Simulation summary

crystal	symmetry	method	remark	result
Bi4FeAl7O18	P2	r2SCAN+U	-	elastic constant C46 0.3 GPa
ScSb3S6	P21/m	r2SCAN+rVV10	-	elastic constant C11 51.7 GPa; elastic constant C12 24.3 GPa; elastic constant C13 23.5 GPa; elastic constant C22 112 GPa; elastic constant C23 23.2 GPa; elastic constant C33 38.9 GPa
Ba3Sc2WO9	P-3m1	r²SCAN	-	elastic constant C11 265 GPa; elastic constant C12 83.9 GPa; elastic constant C13 80.2 GPa; elastic constant C33 269 GPa; elastic constant C44 87.3 GPa; elastic constant C14 3.6 GPa
AlCrW2O8	P2/c	r2SCAN+U	-	elastic constant C44 126 GPa; elastic constant C55 127 GPa; elastic constant C66 101 GPa; elastic constant C15 9.9 GPa; elastic constant C25 -23.3 GPa; elastic constant C35 -23.0 GPa
InGeF7	P21	r²SCAN	-	elastic constant C11 88.4 GPa; elastic constant C12 38.6 GPa; elastic constant C13 27.9 GPa; elastic constant C22 101 GPa; elastic constant C23 27.5 GPa; elastic constant C33 119 GPa
VCeOTe2	C2/m	r²SCAN	-	elastic constant C44 41.6 GPa; elastic constant C55 26.9 GPa; elastic constant C66 31.1 GPa; elastic constant C15 2.2 GPa; elastic constant C25 1.5 GPa; elastic constant C35 11.0 GPa
Sr3Zn4Si4	Immm	r²SCAN	-	elastic constant C11 145 GPa; elastic constant C12 28.0 GPa; elastic constant C13 33.8 GPa; elastic constant C22 93.7 GPa; elastic constant C23 32.4 GPa; elastic constant C33 143 GPa
Fe4ZnF12	C2/m	r2SCAN+U	-	elastic constant C46 0.3 GPa
VTaP	Pnma	r²SCAN	-	elastic constant C44 165 GPa; elastic constant C55 112 GPa; elastic constant C66 160 GPa
NiFeAs4	P2/m	r²SCAN	-	elastic constant C44 72.3 GPa; elastic constant C55 133 GPa; elastic constant C66 124 GPa; elastic constant C15 -0.3 GPa; elastic constant C25 7.4 GPa; elastic constant C35 -2.1 GPa
CuRuY	Imma	r²SCAN	-	elastic constant C11 170 GPa; elastic constant C12 111 GPa; elastic constant C13 114 GPa; elastic constant C22 252 GPa; elastic constant C23 99.3 GPa; elastic constant C33 177 GPa
NbCrSe4	P2/m	r2SCAN+rVV10	-	elastic constant C44 8.9 GPa; elastic constant C55 5.7 GPa; elastic constant C66 43.0 GPa; elastic constant C15 0.6 GPa; elastic constant C25 -0.4 GPa; elastic constant C35 0.1 GPa
OsNa2O5	Cc	r²SCAN	-	elastic constant C46 3.2 GPa
Ti3HfN	Pmn21	r²SCAN	-	elastic constant C11 295 GPa; elastic constant C12 68.2 GPa; elastic constant C13 96.0 GPa; elastic constant C22 252 GPa; elastic constant C23 75.3 GPa; elastic constant C33 270 GPa
AuMnTe4	P2/m	r2SCAN+rVV10	-	elastic constant C46 -10.5 GPa
AgCuLa	C2/m	r²SCAN	-	elastic constant C11 94.7 GPa; elastic constant C12 57.6 GPa; elastic constant C13 43.8 GPa; elastic constant C22 93.7 GPa; elastic constant C23 73.8 GPa; elastic constant C33 83.1 GPa
MnCa3N4	Pmn21	r²SCAN	elastically unstable	elastic constant C44 46.0 GPa; elastic constant C55 50.9 GPa; elastic constant C66 -10.1 GPa
black P	Cmce	r2SCAN+rVV10	-	elastic constant C11 209 GPa; elastic constant C12 5.8 GPa; elastic constant C13 40.5 GPa; elastic constant C22 48.9 GPa; elastic constant C23 -3.0 GPa; elastic constant C33 58.1 GPa
VCrF6	R-3	r2SCAN+U	-	elastic constant C15 -0.3 GPa
PdMoTa2	P4/mmm	r²SCAN	-	elastic constant C11 346 GPa; elastic constant C12 182 GPa; elastic constant C13 168 GPa; elastic constant C33 312 GPa; elastic constant C44 74.6 GPa; elastic constant C66 64.5 GPa
Ga3Ni2Ba	Cmcm	r²SCAN	-	elastic constant C11 140 GPa; elastic constant C12 67.1 GPa; elastic constant C13 44.9 GPa; elastic constant C22 152 GPa; elastic constant C23 67.0 GPa; elastic constant C33 175 GPa
FePdAgAu	P4mm	r²SCAN	-	elastic constant C11 214 GPa; elastic constant C12 99.9 GPa; elastic constant C13 125 GPa; elastic constant C33 175 GPa; elastic constant C44 55.5 GPa; elastic constant C66 28.0 GPa
InScSr2S5	Cmc21	r²SCAN	-	elastic constant C11 112 GPa; elastic constant C12 23.9 GPa; elastic constant C13 28.8 GPa; elastic constant C22 64.9 GPa; elastic constant C23 34.4 GPa; elastic constant C33 69.1 GPa
Sc6Ge2AsTe3	C2/m	r²SCAN	-	elastic constant C44 67.9 GPa; elastic constant C55 45.1 GPa; elastic constant C66 40.2 GPa; elastic constant C15 12.5 GPa; elastic constant C25 -6.3 GPa; elastic constant C35 -4.7 GPa
AgScHfS4	Imma	r²SCAN	-	elastic constant C11 126 GPa; elastic constant C12 47.0 GPa; elastic constant C13 62.3 GPa; elastic constant C22 110 GPa; elastic constant C23 66.7 GPa; elastic constant C33 99.3 GPa
C12H16CuN2O8	P-1	r2SCAN+rVV10	-	elastic constant C45 2.1 GPa; elastic constant C46 -1.2 GPa; elastic constant C56 -4.8 GPa
BiAlBr6	P-1	r2SCAN+rVV10	-	elastic constant C24 -1.0 GPa; elastic constant C25 -0.6 GPa; elastic constant C26 -0.3 GPa; elastic constant C34 4.2 GPa; elastic constant C35 -3.1 GPa; elastic constant C36 -1.3 GPa
Al3Hf2Sc3	Immm	r²SCAN	-	elastic constant C44 8.6 GPa; elastic constant C55 80.7 GPa; elastic constant C66 84.0 GPa
Ta4InBi3O16	P1	r²SCAN	-	elastic constant C44 45.6 GPa; elastic constant C55 70.6 GPa; elastic constant C66 75.1 GPa; elastic constant C14 16.6 GPa; elastic constant C15 10.1 GPa; elastic constant C16 6.4 GPa
ZnAu5Ag2	I4/mmm	r²SCAN	-	elastic constant C11 155 GPa; elastic constant C12 125 GPa; elastic constant C13 125 GPa; elastic constant C33 160 GPa; elastic constant C44 34.6 GPa; elastic constant C66 31.8 GPa
CrPO4F	C2/c	r2SCAN+U	-	elastic constant C11 106 GPa; elastic constant C12 87.0 GPa; elastic constant C13 42.4 GPa; elastic constant C22 152 GPa; elastic constant C23 40.7 GPa; elastic constant C33 168 GPa
Sr6MgRu2O12	C2/m	r²SCAN	-	elastic constant C11 212 GPa; elastic constant C12 79.7 GPa; elastic constant C13 74.6 GPa; elastic constant C22 212 GPa; elastic constant C23 77.5 GPa; elastic constant C33 230 GPa